DFT results

melilite-type Ca2CoSi2O7 by r²SCAN+U -> strongest infrared line 909 cm⁻¹, strength of the strongest infrared line 1530 km/mol per formula unit, strength per volume of all the infrared lines 47.77 km/mol per Å³, share of the strongest infrared line in the strength of all 21 %, highest vibration at Γ, without the longitudinal shift 1028 cm⁻¹